Calculated properties

We ran r²SCAN on monoclinic ErNaO2 in C2/c and found that its highest mode slope is 5.0 cm-1/GPa, its highest mode Gruneisen parameter is 0.90, its least Gruneisen parameter of modes from 50 cm-1 is 0.69 and its bulk modulus is 103 GPa. When ZnS2O7 in P-1 is calculated with r²SCAN, the highest mode slope is 1.8 cm-1/GPa, the highest mode Gruneisen parameter is 0.03 and the bulk modulus is 26 GPa. When tetragonal ordered In0.5Ga0.5As in I-42d is calculated with r²SCAN+rVV10, the highest mode slope is 6.2 cm-1/GPa, the highest mode Gruneisen parameter is 1.59, the least Gruneisen parameter of modes from 50 cm-1 is -1.6 and the bulk modulus is 67 GPa. When CsBr3 in Pnma is calculated with r²SCAN+rVV10, the highest mode slope is 4.7 cm-1/GPa, the highest mode Gruneisen parameter is 0.27, the least Gruneisen parameter of modes from 50 cm-1 is 0.19 and the bulk modulus is 12 GPa. When L21 TiCo2Ge is calculated with r²SCAN, the highest mode slope is 2.6 cm-1/GPa, the highest mode Gruneisen parameter is 1.92, the least Gruneisen parameter of modes from 50 cm-1 is 1.84 and the bulk modulus is 198 GPa.